r²SCAN predicts that NbCuAl [Amm2] has a volume of the conventional unit cell of 349.0 Å³, a number of atoms in the cell of 24 and a volume per atom of 14.54 Å³.
r2SCAN+rVV10 predicts that Nb3TeI7 [P63mc] has a volume of the conventional unit cell of 709.1 Å³ and a number of atoms in the cell of 22.
r²SCAN predicts that Ag₂TiAl [P4mm, tetragonal] has a volume of the conventional unit cell (Z = 2) of 133.0 Å³.
r2SCAN+U gives CoFe3O6 [C2] a volume of the conventional unit cell of 401.6 Å³ and a number of atoms in the cell of 40.
PET-OMAD-S (machine-learned potential) gives ordered CdS₀.₂₅Se₀.₇₅ [Cm, monoclinic] a volume of the conventional unit cell (16 atoms) of 436.3 Å³ and a volume per atom of 27.27 Å³.
HSEsol gives ZrMg2Ga [I4/mmm] a volume of the conventional unit cell (8 atoms) of 161.1 Å³.
GGA-PBEsol predicts that Pb₃CdTe₄ [R-3m, rhombohedral] has a volume of the conventional unit cell (hexagonal axes) of 760.3 Å³ and a number of formula units Z of 3.
rev-vdW-DF2 predicts that ordered Zr₀.₅Ti₀.₅S₂ [P3m1, trigonal] has a volume of the conventional unit cell (12 atoms) of 251.9 Å³.
GGA-PBEsol predicts that SiGe [C2/m, monoclinic] has a volume of the conventional unit cell of 340.6 Å³ and a number of formula units Z of 8.
r²SCAN predicts that InSn [P2₁3, cubic] has a volume of the conventional unit cell of 223.4 Å³, a number of atoms in the cell of 8 and a volume per atom of 27.93 Å³.
SevenNet-l3i5 (machine-learned potential) gives Mg₂YPO₆ [R3, rhombohedral] a volume of the conventional unit cell (hexagonal axes, 30 atoms) of 318.1 Å³.
optB88-vdW gives Mg₂Ti₃Ag [P4/mmm, tetragonal] (remark: doubtful: it relaxed to a cell whose proportions differ from the given one's by over 8%) a volume of the conventional unit cell of 109.2 Å³ and a number of atoms in the cell of 6.
LAK gives hexagonal tantalum diboride a volume of the conventional unit cell of 27.93 Å³ and a number of atoms in the cell of 3.
GGA-PBE predicts that LiVS₃ [R3c, rhombohedral] has a volume of the conventional unit cell (hexagonal axes, Z = 6) of 531.0 Å³.
r²SCAN gives Mg₆CuAg [I4/mmm, tetragonal] a volume of the conventional unit cell (Z = 2) of 311.5 Å³.
HSE06+D3(BJ) gives Ag2S [C2/m] a volume of the conventional unit cell of 224.4 Å³ and a number of formula units Z of 4.